Calculated properties

TaAs<sub>2</sub> in #2 by DFT (LDA) → conventional cell volume 103.9 Å³, number of formula units Z 2
Hf<sub>6</sub>N<sub>2</sub>Po in #20 by DFT-r2SCAN → unit cell volume 648.7 Å³, number of atoms in the cell 36